Calculated properties

Calculations on Mo incorporated on the Ta sublattice in Ta2Ni3S8 [Pbam, orthorhombic] with r2SCAN with HSE06 band edges (remark: further charges may be stable) yield a ZPL (h⁺ capture at q = 0) of 0.88 eV, a reorganisation energy λ for hole capture by a centre of charge 0 of 0.05 eV, a peak emission energy E_em for hole capture at charge 0 (if radiative) of 0.84 eV and a photoluminescence linewidth at 300 K for recombination of a valence-band hole with the defect in charge state 0 of 0.11 eV.
Calculations on InAlSeS2 [Cmc21, orthorhombic] with r2SCAN+rVV10 yield a C11 of 105 GPa, a C12 of 18.9 GPa, a C13 of 31.0 GPa, a C22 of 37.7 GPa, a C23 of 13.5 GPa and a C33 of 124 GPa.
Calculations on Ge in place of Si at the interface of SiO2 on Si(110), graded model (0.8×10¹⁴ per cm²) with r2SCAN (remark: an idealized interface; this method failed its lab check) yield an interfacial segregation energy (Si bulk reference) of -0.11 eV and a dopant-induced potential step at the SiO2/Si interface (positive when SiO2 bands rise relative to Si) of -0.01 eV.
Calculations on Ti2CuAg3 [P-6m2] (-1.5% biaxial strain in the (11-20) plane) with LDA (VWN) yield a density of electronic states g(E) within roughly 0.2 eV on either side of the Fermi level of 0.758 states/eV per atom.
Calculations on TiIrCuIn [F-43m, cubic] (+1.6% biaxial strain parallel to (111)) with r2SCAN yield a density of electronic states g(E) within roughly 0.2 eV on either side of the Fermi level of 0.794 states/eV per atom, a mean Fermi speed of 3.105 10⁵ m/s, an E(ε) − E(0) of 6.539 meV/atom and a mean in-plane stress (negative in compression) of 4.308 GPa.
With r2SCAN, we obtain for HfGeO4 [I41/a] a density of 8.44 g/cm^3, an energy relative to the most stable decomposition products of -18 meV/atom and a cohesive energy E_c of 6.43 eV per atom.
With LDA, we obtain for wurtzite ZnO [P63mc] a lowest ω_opt(Γ) (< 0 if imaginary) of 94.65 cm⁻¹.
Calculations on MgCr6Ge6 [Amm2, orthorhombic] with r2SCAN yield a Drude plasma frequency of 1.57 eV, an rms electron group velocity at E_F of 2.47 ×10⁵ m/s, a bulk resistivity × electron mean free path of 51.5 ×10⁻¹⁶ Ω m², a minimum unscreened plasma frequency of 0.96 eV, a largest principal value of ω_p of 2.18 eV and a resistivity–mean free path product along the best axis of 28.6 ×10⁻¹⁶ Ω m².
Calculations on Na2Cu2ZrS4 [C2/m] with r2SCAN yield a bulk modulus K of 54 GPa.
With r2SCAN, we obtain for CuAsP [P21/c] a first-order pressure coefficient of the electronic gap of 5.4 meV/GPa, a calculated ∂E_g/∂(ln V) of -0.47 eV, a calculated dE_g^dir/d ln V of -0.55 eV and a hydrostatic bulk modulus of 86.4 GPa.
Calculations on CdI2-type YbI2 [P-3m1] with r2SCAN yield a total magnetic moment per atom of 0.00 μB/atom.
With r2SCAN, we obtain for GaAl3As3Sb [Cm] (-1.5% biaxial strain in the (100) plane) an average volume per atom of 23.8 Å³ per atom.
With r2SCAN with HSE06's shift, we obtain for amorphous Ge–As–Te (20 at.% Ge, 16 at.% As and 64 at.% Te) (remark: a learned potential made the glass; this method failed a lab check: Tauc gap, between like materials) a calculated Tauc gap of 0.538 eV.
With r2SCAN+rVV10, we obtain for the (100) surface of Bi(HSeO3)(SeO3) [Cmc21] (ending in 2 O over BiHSe2O2, from the bulk band edges) a surface IP of 6.30 eV.
Calculations on Sc4Pd2CuAg [R-3m, rhombohedral] with r2SCAN yield a shear modulus G of 34.2 GPa, an elastic modulus of 92.6 GPa, a Poisson coefficient of 0.36, a density of 6.46 g/cm^3, a hydrostatic bulk modulus of 107 GPa and an elastic anisotropy index Aᵁ of 0.12.
Calculations on Na2Ni(SeO4)2·2H2O [P-1, triclinic] with r2SCAN+U yield a mean-field estimate of the ordering temperature of 3.9 K, a Weiss temperature θ_W of -4.0 K, a spin-wave bandwidth of 1.1 meV, a maximum magnon velocity of 0.83 km s⁻¹ and a lowest magnon velocity of 0.04 km s⁻¹.